First-principles data

Task: estimate the GGA-PBEsol result for ZrSnGeSiO8 (space group Pm).
Answer: formation energy -2.32 eV per atom